DFT results

crystal; space group; case; functional; adsorption energy of whole CO2 in RPBE [eV]
Sr3Si2As4; C2/c; (001) surface; RPBE; -0.31